Simulation summary

According to r²SCAN, La2NiZn in Amm2 has a density of states within about 0.2 eV of the Fermi level of 0.893 states/eV per atom and a mean Fermi velocity of 2.476 10⁵ m/s.
According to r²SCAN, V3B4 in Immm (+3% shear strain between [001] and [010]) has a density of states within about 0.2 eV of the Fermi level of 0.387 states/eV per atom, an energy relative to the unstrained cell of 5.653 meV/atom and a shear stress of 7.130 GPa.
At the HISS level, La3RhNi2Sn3(10-10) in P-62m (6.4 Å film) shows a density of states within about 0.2 eV of the Fermi level of 0.412 states/eV per atom.
According to rVV10, an isolated sheet of Ti2PSe2 (two layers, parallel, Se over P) has a density of states within about 0.2 eV of the Fermi level of 0.430 states/eV per atom and a binding energy of the two layers of 0.476 J/m².
At the WC+SOC level, Ir in R-3m shows a density of states within about 0.2 eV of the Fermi level of 1.096 states/eV per atom and a mean Fermi velocity of 4.922 10⁵ m/s.
According to PBEsol, ScZr2Ag3Al3 in Amm2 has a density of states within about 0.2 eV of the Fermi level of 0.551 states/eV per atom.
According to PBEsol, Sc5RhPd4 in P4/mmm (-1% biaxial strain in the (100) plane) has a density of states within about 0.2 eV of the Fermi level of 0.629 states/eV per atom and a mean in-plane stress, positive in tension of -1.810 GPa.
According to HSE12s, SrZn2SnSi in I4mm (on the lattice of SrZn2GaSi) has a density of states within about 0.2 eV of the Fermi level of 0.164 states/eV per atom.
At the optB88-vdW level, HfZr3Sb2As2 in P3m1 (remark: doubtful) shows a density of states within about 0.2 eV of the Fermi level of 0.265 states/eV per atom.
At the LDA level, Pt2Ag3 in R-3m shows a density of states within about 0.2 eV of the Fermi level of 0.387 states/eV per atom.
According to LDA, Mg2SiSn in I4/mmm has a density of states within about 0.2 eV of the Fermi level of 0.349 states/eV per atom and a mean Fermi velocity of 11.40 10⁵ m/s.
At the r²SCAN level, ZrTi2MoZn2 in Cmmm (+3% uniaxial strain along [001]) shows a density of states within about 0.2 eV of the Fermi level of 0.872 states/eV per atom, an energy relative to the unstrained cell of 4.215 meV/atom and a uniaxial stress, positive in tension of 2.442 GPa.
At the r²SCAN level, Ta2Ti5 in I4/mmm shows a density of states within about 0.2 eV of the Fermi level of 1.891 states/eV per atom.
According to LDA, Ta2CO in P3m1 has a density of states within about 0.2 eV of the Fermi level of 0.175 states/eV per atom and a mean Fermi velocity of 3.158 10⁵ m/s.
According to SOGGA, Pb2ZnSnTe4 in P4/mmm has a density of states within about 0.2 eV of the Fermi level of 0.229 states/eV per atom.
According to MVS, CrRu2(10-10) in P63/mmc (14.2 Å film) (remark: doubtful) has a density of states within about 0.2 eV of the Fermi level of 0.835 states/eV per atom, a spin polarisation near the Fermi level of 11.15 % and a largest spin moment on one atom of 3.339 μB.
According to HSE06, Nb3Ru in Fm-3m has a density of states within about 0.2 eV of the Fermi level of 0.498 states/eV per atom and a mean Fermi velocity of 5.523 10⁵ m/s.
According to r²SCAN+rVV10, GeSiC in P-3m1 (-1.2% biaxial strain in the (0001) plane) has a density of states within about 0.2 eV of the Fermi level of 0.161 states/eV per atom, an energy relative to the unstrained cell of 4.973 meV/atom and a mean in-plane stress, positive in tension of -4.442 GPa.
According to r²SCAN+D3(BJ), Sc3SiS2 in Immm (+1% biaxial strain in the (001) plane, other dimensions held) has a density of states within about 0.2 eV of the Fermi level of 0.292 states/eV per atom, an energy relative to the unstrained cell of 2.697 meV/atom and a mean in-plane stress, positive in tension of 2.285 GPa.
At the r²SCAN level, Pb2CoSbO6 in Fm-3m shows a density of states within about 0.2 eV of the Fermi level of 0.516 states/eV per atom, a spin polarisation near the Fermi level of -99.96 % and a largest spin moment on one atom of 3.014 μB.
According to mBEEF, Ru2CuAl4 in R-3m has a density of states within about 0.2 eV of the Fermi level of 0.270 states/eV per atom.
At the PBEsol level, BaIrNiAs2 in I-4m2 shows a density of states within about 0.2 eV of the Fermi level of 0.902 states/eV per atom.
According to WC, ZrCoGa5 in P4/mmm has a density of states within about 0.2 eV of the Fermi level of 0.376 states/eV per atom.
At the LDA (VWN) level, Fe3Mn in P2/m shows a density of states within about 0.2 eV of the Fermi level of 1.156 states/eV per atom, a mean Fermi velocity of 2.570 10⁵ m/s, a spin polarisation near the Fermi level of 38.87 % and a largest spin moment on one atom of 2.092 μB.